We ran r2SCAN on monoclinic SrEuN4 (space group C2, monoclinic) and found that its magnetic moment per atom is 0.0 μB per atom.
We ran r2SCAN on tetragonal MnPdPt4As (space group P4/mmm, tetragonal) and found that its magnetic moment per atom is 0.7 μB per atom.
We ran PBEsol+U on trigonal LiOsF6 (space group P312, trigonal) and found that its magnetic moment per atom is 0.4 μB per atom.
We ran r2SCAN on cubic Pt7Ni (space group Fm-3m, cubic) and found that its magnetic moment per atom is 0.4 μB per atom.
When monoclinic Li4Ni5Co3O16 (space group Cm, monoclinic) is calculated with r2SCAN+U, the magnetic moment per atom is 0.0 μB per atom.
We ran HISS on rhombohedral CrCu3Te3Se (space group R3m, rhombohedral) and found that its magnetic moment per atom is 0.1 μB per atom.
We ran LDA on trigonal Co3PtNi2 (space group P3m1, trigonal) and found that its magnetic moment per atom is 1.1 μB per atom.
When Cu2Cr3HfS8 (space group Pmna) is calculated with r2SCAN, the magnetic moment per atom is 0.6 μB per atom.
We ran r2SCAN on trigonal LiAlMo2N4 (space group P-3m1, trigonal) and found that its magnetic moment per atom is 0.0 μB per atom.
When monoclinic Sr3PaPu2N6 (space group C2/m, monoclinic) is calculated with r2SCAN, the magnetic moment per atom is 0.8 μB per atom.
We ran r2SCAN on tetragonal Fe5B2Ga (space group I4/mcm, tetragonal) (same cell size and shape as Fe5B2Si) and found that its magnetic moment per atom is 1.4 μB per atom.
We ran r2SCAN on orthorhombic Mn3FeRh4 (space group Pmmm, orthorhombic) and found that its magnetic moment per atom is 0.0 μB per atom.
When triclinic C30H24CoN4O8 (space group P-1, triclinic) is calculated with r2SCAN+rVV10, the magnetic moment per atom is 0.0 μB per atom.
When Ti3Pd5In (space group P4/nmm) is calculated with r2SCAN, the magnetic moment per atom is 0.0 μB per atom.
We ran r2SCANh on corundum-type Ti2O3 (space group R-3c, rhombohedral) (remark: in its own antiferromagnetic order) and found that its magnetic moment per atom is 0.0 μB per atom.
When tetragonal Sr2Ti2As2OF2 (space group I4/mmm, tetragonal) is calculated with r2SCAN, the magnetic moment per atom is 0.0 μB per atom.